First-principles data

* Cu2AsSeS2 (Cmc21): r²SCAN unscreened Drude plasma energy 2.29 eV, minimum unscreened plasma energy over polarizations 1.89 eV, energy of the lowest-lying plasmon 19.49 eV, percentage of solar radiation absorbed by an opaque slab 68 %, fraction of daylight transmitted by a 10-nm-thick film 53 %, spectral width of the indefinite-permittivity range 0.00 eV
* Rh2O3(II)-type Ga2O3: r²SCAN average high-frequency dielectric constant 4.207, mean long-wavelength refractive index 2.051 [measured: Ga2O3 (C2/m): electronic permittivity = 3.7 (from n squared); Ga2O3 (β, C2/m): refractive index = 1.95 (at 800 nm, approximate, anisotropy very small)]
* LiTiSi2O6 pyroxene: r²SCAN+U stiffness matrix element C44 72.2 GPa, stiffness matrix element C55 61.7 GPa, stiffness matrix element C66 63.0 GPa, stiffness matrix element C15 16.5 GPa, stiffness matrix element C25 10.2 GPa, stiffness matrix element C35 1.3 GPa
* Sr2FeHfO6 (P4/mmm): r²SCAN+U unscreened Drude plasma energy 2.13 eV, minimum unscreened plasma energy over polarizations 1.64 eV, energy of the lowest-lying plasmon 1.19 eV, transparency bandwidth above the plasmon resonance 0.67 eV, percentage of solar radiation absorbed by an opaque slab 79 %, fraction of daylight transmitted by a 10-nm-thick film 82 %